Cs6SBr (No. 12) by optB86b-vdW => conventional cell volume (Z = 2) 1148 Å³